First-principles data

DFT (r2SCAN) run on Nd2CoRuSi2 (space group P-4m2) finished: unit-cell volume = 117.8 Å³, number of formula units Z = 1
DFT (r2SCAN) run on CeNi4In (space group F-43m) finished: unit cell volume = 348.5 Å³, number of formula units Z = 4, volume per atom = 14.52 Å³
SCAN run on Mg4HfSiO8 (space group F-43m) finished: unit cell volume (56 atoms) = 578.0 Å³
r²SCAN+U+rVV10 run on VCrTeBr3 (space group Pmc21) finished: cell volume V (Z = 2) = 309.2 Å³, volume per atom = 25.77 Å³
DFT-PBE run on BaPO3 (space group P63mc) finished: unit cell volume (Z = 4) = 345.6 Å³
DFT (r2SCAN) run on Tb4GaSbS9 (space group Aea2) finished: conventional cell volume (Z = 8) = 2662 Å³, volume per atom = 22.18 Å³
GFN1-xTB (tight binding) run on B2AsP (space group Cm) finished: unit cell volume = 200.5 Å³, number of atoms in the cell = 16, volume per atom = 12.53 Å³
r²SCAN+rVV10 run on Pt3PdAg2S8 (space group P2/m) finished: unit cell volume = 268.2 Å³, number of atoms in the cell = 14
MACE-MPA-0 (machine-learned potential) run on In2Au3Pd2 (space group C2/m) finished: volume of the unit cell (14 atoms) = 254.6 Å³
DFT-PBE run on SnSi2 (space group Imm2) finished: conventional cell volume = 301.4 Å³, number of formula units Z = 4
hybrid DFT (HSE06) run on ceria (CeO2) finished: unit cell volume = 157.0 Å³, number of atoms in the cell = 12
DFT (r2SCAN) run on Bi3LaO4S2 (space group Pm) finished: unit cell volume (Z = 1) = 185.7 Å³